Simulation summary

PET-MAD-S 1.6+D3(BJ) (machine-learned potential) run on LiCd₂InTeSe₃ (Cm, monoclinic) finished: unit cell volume = 455.1 Å³, number of atoms in the cell = 16, volume per atom = 28.45 Å³
r2SCAN+D3(BJ) run on Mg₂ScAs₂ (P3̄m1, trigonal) finished: unit cell volume = 101.8 Å³, number of formula units Z = 1
PET-OMAD-S+D3(BJ) (machine-learned potential) run on bromellite (beryllium monoxide) finished: unit cell volume = 27.03 Å³, number of atoms in the cell = 4, volume per atom = 6.758 Å³
r²SCAN run on NaCrTiO₄ (Pmc2₁, orthorhombic) finished: unit cell volume = 283.9 Å³, number of atoms in the cell = 28
PET-OMat-S (machine-learned potential) run on Ta₂WCu (P4/mmm, tetragonal) finished: unit cell volume = 64.81 Å³, number of atoms in the cell = 4
SevenNet-0 (machine-learned potential) run on cubic perovskite barium metastannate finished: unit cell volume = 73.42 Å³, number of atoms in the cell = 5
HSE06 run on TiTaNi₂Si₄ (Pmm2, orthorhombic) finished: unit cell volume (Z = 1) = 106.3 Å³, volume per atom = 13.29 Å³
PET-OMat-S (machine-learned potential) run on RuNi3Al4 (P4/mmm) finished: unit cell volume (Z = 1) = 99.46 Å³, volume per atom = 12.43 Å³
r²SCAN run on FeMn₂CoNi₈ (P3̄1m, trigonal) finished: unit cell volume = 133.8 Å³, number of atoms in the cell = 12, volume per atom = 11.15 Å³
r2SCAN+rVV10 run on C₂₄H₁₆Cl₄Cu₂FeN₈ (P1̄, triclinic) finished: unit cell volume (Z = 1) = 620.4 Å³
r2SCAN+rVV10 run on Tl5AcSe4 (C2/m) finished: unit cell volume (Z = 2) = 645.6 Å³
PBEsol run on Cu₅O₈ (F4̄3m, cubic) finished: unit cell volume (Z = 4) = 543.1 Å³